Simulation summary

crystal & space group & method & result \\
\hline
Zr$_{3}$CaN$_{4}$ & Pm$\bar{3}$m & r²SCAN+rVV10 & volume of the conventional unit cell (8 atoms) 98.48 Å³ \\
Zn$_{3}$BeTe$_{4}$ & P3m1 & SevenNet-0 (machine-learned potential) & volume of the conventional unit cell (Z = 1) 222.7 Å³ \\
FeMn$_{4}$Sb$_{4}$As & C2/c & r²SCAN & volume of the conventional unit cell (40 atoms) 810.8 Å³ \\
Ru$_2$CoPtNi$_2$Al$_6$ & I4mm & SevenNet-0 (machine-learned potential) & volume of the conventional unit cell 311.5 Å³; number of formula units Z 2 \\